Computed values

tetragonal HfTaNb2N4 (space group #99) | DFT-r2SCAN | unit cell volume (Z = 1): 87.45 Å³
triclinic C5H10N2O8Zn (space group #2) | r2SCAN+rVV10 | cell volume (Z = 2): 478.9 Å³ | volume per atom: 9.210 Å³
monoclinic Nb4Mo2C5 (space group #12) | DFT-r2SCAN | unit cell volume (Z = 2): 261.1 Å³
tetragonal LaOs2Ga2C (space group #123) | DFT-HSE06 | unit-cell volume: 96.44 Å³ | number of formula units Z: 1 | volume per atom: 16.07 Å³
tetragonal Ca2PbSiN4 (space group #121) | DFT-r2SCAN | unit cell volume: 241.1 Å³ | number of formula units Z: 2 | volume per atom: 15.07 Å³
orthorhombic Mn2Fe3Pt3 (space group #25) | DFT (LDA) (remark: doubtful) | unit-cell volume (Z = 1): 96.57 Å³ | volume per atom: 12.07 Å³
Li2PbI4 (space group C2/m) | DFT-PBEsol | cell volume V: 504.7 Å³ | number of atoms in the cell: 14 | volume per atom: 36.05 Å³
orthorhombic Mg2Pb3S3Se2 (space group #44) | DFT-PBEsol | cell volume: 474.5 Å³ | number of formula units Z: 2
tetragonal AlNi3Pt4 (space group #139) | EAM (force field) | unit-cell volume (16 atoms): 212.1 Å³
TlIn5Br6 (space group C2/m) | r2SCAN+rVV10 | cell volume (24 atoms): 847.0 Å³ | volume per atom: 35.29 Å³
trigonal ZnCo2Se4 (space group #156) | r2SCAN+rVV10 | conventional cell volume: 141.9 Å³ | number of atoms in the cell: 7 | volume per atom: 20.27 Å³
SrAgIn2Sn (space group I4mm) | r2SCAN+SOC | conventional cell volume (Z = 2): 270.1 Å³ | volume per atom: 27.01 Å³
monoclinic Sc2Rh4ZnGe (space group #12) | DFT-HSE06 | unit cell volume (Z = 2): 235.0 Å³
cubic LiZnSb | DFT-PBEsol | volume of the unit cell (Z = 4): 250.5 Å³ | volume per atom: 20.88 Å³
trigonal BaCu2GeS4 (space group #152) | r2SCAN+D4 | cell volume: 512.4 Å³ | number of formula units Z: 3
cubic K2NaNF6 (space group #225) | r2SCAN+D3(BJ) | cell volume V: 512.0 Å³ | number of atoms in the cell: 40